Compound, Symmetry, Method, Result
tetragonal TiCrAl6, No. 123, DFT (r2SCAN), elastic tensor component C11 204 GPa; elastic tensor component C12 62.1 GPa; elastic tensor component C13 65.7 GPa; elastic tensor component C33 196 GPa; elastic tensor component C44 88.9 GPa; elastic tensor component C66 88.1 GPa
cubic Cu6InO8Cl, No. 225, DFT (r2SCAN), elastic tensor component C11 234 GPa; elastic tensor component C12 130 GPa; elastic tensor component C44 55.4 GPa
Y6C2SeS3, C2/m, DFT (r2SCAN), elastic tensor component C44 91.7 GPa; elastic tensor component C55 63.7 GPa; elastic tensor component C66 60.7 GPa; elastic tensor component C15 11.6 GPa; elastic tensor component C25 -7.5 GPa; elastic tensor component C35 -2.7 GPa
triclinic Ag2PdAlF6, No. 2, DFT (r2SCAN), elastic tensor component C45 5.2 GPa; elastic tensor component C46 -11.3 GPa; elastic tensor component C56 -3.7 GPa
Ba2Pt6CuSi, R-3m, DFT (r2SCAN), elastic tensor component C11 190 GPa; elastic tensor component C12 93.1 GPa; elastic tensor component C13 92.2 GPa; elastic tensor component C33 167 GPa; elastic tensor component C44 25.4 GPa; elastic tensor component C14 -4.9 GPa
triclinic C18H20Ag2N4O6S2, No. 2, r2SCAN+rVV10, elastic tensor component C45 -3.3 GPa; elastic tensor component C46 -1.6 GPa; elastic tensor component C56 -1.1 GPa
monoclinic BaBiO3, C2/m, DFT (r2SCAN), elastic tensor component C11 199 GPa; elastic tensor component C12 68.0 GPa; elastic tensor component C13 90.3 GPa; elastic tensor component C22 192 GPa; elastic tensor component C23 88.9 GPa; elastic tensor component C33 192 GPa
monoclinic Na2ZnSiO4, No. 7, DFT (r2SCAN), elastic tensor component C11 131 GPa; elastic tensor component C12 39.7 GPa; elastic tensor component C13 70.7 GPa; elastic tensor component C22 125 GPa; elastic tensor component C23 84.7 GPa; elastic tensor component C33 132 GPa
Zr2NbCo2, Immm, DFT (r2SCAN), elastic tensor component C44 36.4 GPa; elastic tensor component C55 35.1 GPa; elastic tensor component C66 50.2 GPa
rhombohedral Co3TeO6, No. 146, r2SCAN+U, elastic tensor component C11 289 GPa; elastic tensor component C12 151 GPa; elastic tensor component C13 107 GPa; elastic tensor component C33 239 GPa; elastic tensor component C44 53.3 GPa; elastic tensor component C14 12.1 GPa
triclinic C3H9N3O3, No. 2, r2SCAN+rVV10, elastic tensor component C45 1.1 GPa; elastic tensor component C46 -0.1 GPa; elastic tensor component C56 0.0 GPa
monoclinic Sc3Re2Si4, No. 15, DFT (r2SCAN), elastic tensor component C44 120 GPa; elastic tensor component C55 68.3 GPa; elastic tensor component C66 77.5 GPa; elastic tensor component C15 21.1 GPa; elastic tensor component C25 1.4 GPa; elastic tensor component C35 6.3 GPa
lead feldspar (PbAl2Si2O8), No. 15, DFT (r2SCAN), elastic tensor component C44 25.3 GPa; elastic tensor component C55 35.0 GPa; elastic tensor component C66 16.3 GPa; elastic tensor component C15 26.1 GPa; elastic tensor component C25 -9.3 GPa; elastic tensor component C35 5.2 GPa
monoclinic Y5Sc4Mg, No. 10, DFT (r2SCAN), elastic tensor component C44 33.7 GPa; elastic tensor component C55 36.3 GPa; elastic tensor component C66 34.6 GPa; elastic tensor component C15 3.2 GPa; elastic tensor component C25 -5.2 GPa; elastic tensor component C35 -2.2 GPa
monoclinic Eu2P3O10, No. 8, DFT (r2SCAN), elastic tensor component C11 148 GPa; elastic tensor component C12 51.8 GPa; elastic tensor component C13 56.3 GPa; elastic tensor component C22 141 GPa; elastic tensor component C23 50.3 GPa; elastic tensor component C33 131 GPa
orthorhombic Mg2GeSiN4, No. 31, DFT (r2SCAN), elastic tensor component C44 109 GPa; elastic tensor component C55 81.1 GPa; elastic tensor component C66 52.3 GPa
monoclinic Ca2GaGeN, No. 11, DFT (r2SCAN), elastic tensor component C46 7.8 GPa
monoclinic CaPd3P2, No. 12, DFT (r2SCAN), elastic tensor component C11 173 GPa; elastic tensor component C12 85.4 GPa; elastic tensor component C13 96.0 GPa; elastic tensor component C22 172 GPa; elastic tensor component C23 104 GPa; elastic tensor component C33 179 GPa
CaSb2Te4, R-3m, r2SCAN+rVV10, elastic tensor component C11 71.5 GPa; elastic tensor component C12 19.6 GPa; elastic tensor component C13 20.2 GPa; elastic tensor component C33 38.4 GPa; elastic tensor component C44 22.2 GPa; elastic tensor component C14 10.4 GPa
orthorhombic BaMg2ZnSe4, No. 63, r2SCAN+rVV10, elastic tensor component C44 10.9 GPa; elastic tensor component C55 32.3 GPa; elastic tensor component C66 36.0 GPa
orthorhombic BaTa2O6, No. 55, DFT (r2SCAN), elastic tensor component C44 68.0 GPa; elastic tensor component C55 94.2 GPa; elastic tensor component C66 59.3 GPa
monoclinic La3GaSi, No. 11, DFT (r2SCAN), elastic tensor component C46 -0.7 GPa
monoclinic Ba3RhGa3, No. 12, DFT (r2SCAN), elastic tensor component C46 2.2 GPa
monoclinic SnSb3Te6, No. 8, r2SCAN+rVV10, elastic tensor component C44 20.8 GPa; elastic tensor component C55 15.6 GPa; elastic tensor component C66 10.8 GPa; elastic tensor component C15 -2.0 GPa; elastic tensor component C25 6.1 GPa; elastic tensor component C35 -7.5 GPa